Computed values

[r2SCAN] tetragonal Y5SiS4 (#87): mean atomic volume = 22.0 A^3/atom